Nb$_2$SiSTe (space group #156) | rev-vdW-DF2 | cell volume: 104.6 Å³ | number of formula units Z: 1
Heusler Zn$_2$AuCu (space group #225) | DFT-PBE | unit-cell volume: 235.4 Å³ | number of formula units Z: 4
Zn$_2$Ru$_2$Nb$_3$Hf (space group #107) | DFT-HSE06 | unit-cell volume: 261.0 Å³ | number of atoms in the cell: 16
Si$_5$Ge$_2$CSn$_2$ (space group #8) | MACE-MPA-0 (machine-learned potential) | conventional cell volume (20 atoms): 424.4 Å³ | volume per atom: 21.22 Å³
TaFeSr$_2$O$_6$ (space group #123) | DFT-PBEsol | unit cell volume (10 atoms): 123.5 Å³
Ni$_2$Pt (space group #139) | MEAM (force field) (remark: doubtful: it relaxed to a cell whose proportions differ from the given one's by over 8%) | cell volume V (Z = 2): 74.93 Å³ | volume per atom: 12.49 Å³
ZnRu$_5$Hf$_4$ (space group #123) | optB88-vdW | unit cell volume: 163.3 Å³ | number of formula units Z: 1
Mn$_3$CsS$_4$ (space group #3) | DFT-r2SCAN | volume of the conventional unit cell (8 atoms): 233.6 Å³